Computed values

a learned potential, harmonic, at constant volume, without any electrons' part, on a structure that the potential relaxed and DFT didn't run on Sr4Ga11Ge12 [Pm-3n], element: Sr finished: harmonic heat capacity at 298 K by a learned potential = 643 J/(mol K)
r2SCAN+rVV10 run on Ag3SbTe4 [Pmn21, orthorhombic] finished: lattice vibrational entropy at 50 K = 100.8 J/(mol K), lattice vibrational entropy at 100 K = 198.4 J/(mol K), lattice vibrational entropy at 200 K = 323.2 J/(mol K), lattice vibrational entropy at 298 K = 400.0 J/(mol K), lattice vibrational entropy at 600 K = 537.6 J/(mol K), lattice vibrational entropy at 1000 K = 639.2 J/(mol K)
r²SCAN run on Rh3ZnIn3 [R-3m] finished: formation energy relative to the convex hull = 38 meV/atom, E_coh = 4.03 eV/atom, total density of states (TDOS) at EF = 0.39 per eV per atom, band-structure Sommerfeld coefficient γ_band = 6.44 mJ/(mol K²), density = 9.71 g cm⁻³
PBEsol+DMFT run on FeNb2S6 [Cm, monoclinic], ordered, space group Cm, 56% unlike pairs finished: electronic specific-heat coefficient γ = 16.065 mJ/(mol K²)
r²SCAN run on LaRh3As2 [C2/m] finished: formation energy relative to the convex hull = 0.0 meV/atom, E_coh = 5.29 eV/atom, total density of states (TDOS) at EF = 0.34 per eV per atom, band-structure Sommerfeld coefficient γ_band = 4.74 mJ/(mol K²), density = 9.43 g cm⁻³
r²SCAN run on Y6Pd13Al4 [Im-3m] finished: formation energy relative to the convex hull = 0.0 meV/atom, E_coh = 4.97 eV/atom, total density of states (TDOS) at EF = 0.35 per eV per atom, band-structure Sommerfeld coefficient γ_band = 19.1 mJ/(mol K²), density = 7.90 g cm⁻³
r2SCAN+rVV10 run on germanium-selenium glass (50 at.% Ge and 50 at.% Se) (remark: a learned potential made the glass) finished: phonon contribution to the entropy at 300 K = 4.79 k_B per atom, zero-point vibrational energy = 26.7 meV/atom
r²SCAN run on La12Co5Ga [C2/m] finished: formation energy relative to the convex hull = 46 meV/atom, E_coh = 4.18 eV/atom, total density of states (TDOS) at EF = 0.72 per eV per atom, band-structure Sommerfeld coefficient γ_band = 30.6 mJ/(mol K²), density = 6.79 g cm⁻³
r²SCAN run on Ta2AuAl [I4/mmm] finished: formation energy relative to the convex hull = 37 meV/atom, E_coh = 5.99 eV/atom, total density of states (TDOS) at EF = 0.46 per eV per atom, band-structure Sommerfeld coefficient γ_band = 4.32 mJ/(mol K²), density = 14.51 g cm⁻³, ΔEf with SOC = -0.285 eV/atom
PBEsol+DMFT run on Ta3Ni [Pm-3n], on the lattice of Ta3Pd finished: electronic specific-heat coefficient γ = 8.492 mJ/(mol K²)
r²SCAN run on Zr6CuTe2 [P-62m] finished: formation energy relative to the convex hull = 0.0 meV/atom, E_coh = 5.32 eV/atom, total density of states (TDOS) at EF = 0.47 per eV per atom, band-structure Sommerfeld coefficient γ_band = 10.08 mJ/(mol K²), density = 7.43 g cm⁻³, ΔEf with SOC = -0.583 eV/atom
r2SCAN+rVV10 run on RbPu2Br5 [I4/mcm, tetragonal] finished: formation energy relative to the convex hull = 0.0 meV/atom, E_coh = 3.86 eV/atom, total density of states (TDOS) at EF = 0.84 per eV per atom, band-structure Sommerfeld coefficient γ_band = 15.76 mJ/(mol K²), density = 6.65 g cm⁻³, ΔEf with SOC = -1.839 eV/atom
PBEsol+DMFT run on Ni2Ga2Al [P-3m1, trigonal] finished: electronic specific-heat coefficient γ = 3.615 mJ/(mol K²)
r²SCAN run on CaYPd6 [P-6m2, hexagonal] finished: formation energy relative to the convex hull = 54 meV/atom, E_coh = 4.52 eV/atom, total density of states (TDOS) at EF = 0.45 per eV per atom, band-structure Sommerfeld coefficient γ_band = 8.48 mJ/(mol K²), density = 9.21 g cm⁻³
r²SCAN run on Ba4Ag2N [P21/m, monoclinic] finished: formation energy relative to the convex hull = 69 meV/atom, E_coh = 3.00 eV/atom, total density of states (TDOS) at EF = 0.58 per eV per atom, band-structure Sommerfeld coefficient γ_band = 9.59 mJ/(mol K²), density = 4.60 g cm⁻³
r²SCAN run on Hf2Ge [I4/mcm, tetragonal] finished: formation energy relative to the convex hull = 0.0 meV/atom, E_coh = 6.25 eV/atom, total density of states (TDOS) at EF = 0.37 per eV per atom, band-structure Sommerfeld coefficient γ_band = 2.58 mJ/(mol K²), density = 12.39 g cm⁻³, ΔEf with SOC = -0.719 eV/atom